Calculated properties

When tetragonal Sn5SbTe4 (space group I4/mmm) is calculated with optB86b-vdW, the magnetic moment is 0.00 μB per formula unit.